Calculated properties

Q: What does r2SCAN meta-GGA give for a (001)-oriented Au5Ag surface (C2/m) (slab: large)?
A: The *OH adsorption energy ΔE from r2SCAN is 0.74 eV.

Q: What does r2SCAN meta-GGA give for the (001) surface of CeTe2I2 (C2/m)?
A: The *OH adsorption energy ΔE from r2SCAN is -0.21 eV, the *OOH adsorption energy ΔE from r2SCAN is 4.46 eV and the OH adsorption energy minus OOH adsorption energy with the r2SCAN meta-GGA functional is -4.666 eV.